Computed values

LaSe2F in Imma
functional: r2SCAN meta-GGA
E_above_hull: 91 meV/atom
cohesion energy: 4.89 eV per atom
density of states at the Fermi energy: 0.10 per eV per atom
unenhanced Sommerfeld coefficient γ: 0.92 mJ/(mol K²)
density ρ: 5.71 g/cm3

Sr8Si11 in Imm2
functional: r2SCAN meta-GGA
E_above_hull: 27 meV/atom
cohesion energy: 3.92 eV per atom
density of states at the Fermi energy: 0.47 per eV per atom
unenhanced Sommerfeld coefficient γ: 21.1 mJ/(mol K²)
density ρ: 3.42 g/cm3